First-principles data

Within DFT (r2SCAN), CaGaI3 (C2/m, #12) is found to have a unit-cell volume (20 atoms) of 830.3 Å³. Within r2SCANh, CdGaSbTe (R3m, #160) is found to have a unit-cell volume (hexagonal axes, Z = 3) of 379.2 Å³.